crystal, symmetry, method, result
HfWS4, C2/m, DFT (LDA), cell volume 215.8 Å³; number of formula units Z 2; volume per atom 17.98 Å³
Pb2STe, P4/mmm, SCAN, cell volume 122.3 Å³; number of formula units Z 1; volume per atom 30.57 Å³
Pr3Ni3Pb4, "I-43d, no. 220", DFT-PBE, cell volume 969.2 Å³; number of atoms in the cell 40
MgFe2Pd9, "I4/mmm, no. 139", DFT-r2SCAN, cell volume 701.9 Å³; number of atoms in the cell 48
Sc2BiAlO6, "P-6m2, no. 187", DFT-PBEsol, cell volume 127.9 Å³; number of formula units Z 1
Mg3Sc2Au2Zn, P-4m2, DFT-PBEsol, cell volume (8 atoms) 145.7 Å³
TaNiGe, "Pnma, no. 62", DFT-r2SCAN, cell volume 167.6 Å³; number of formula units Z 4
In3Ga2PSb4, "R3m, no. 160", DFT-PBE, cell volume (hexagonal axes) 954.0 Å³; number of atoms in the cell 30
WMoO6, C2/m, PET-OMat-S (machine-learned potential), cell volume 225.1 Å³; number of formula units Z 2
R-niobium(V) oxide, -, DFT-HSE06, cell volume (Z = 2) 193.9 Å³
Ti3Al (trititanium aluminide), "P63/mmc, no. 194", EAM (force field), cell volume (8 atoms) 137.6 Å³
GaAg3, "P-6m2, no. 187", DFT-r2SCAN, cell volume (Z = 1) 68.10 Å³; volume per atom 17.02 Å³
4H-germanium, -, optPBE-vdW, cell volume (8 atoms) 192.7 Å³
Y2CN2O2, "P63/mmc, no. 194", BEEF-vdW, cell volume (14 atoms) 199.6 Å³; volume per atom 14.26 Å³
Al2InP3, "P3m1, no. 156", r2SCAN+D3(BJ), cell volume (Z = 1) 131.1 Å³
ScCrF5, "C2/c, no. 15", r2SCAN+U, cell volume (Z = 4) 413.8 Å³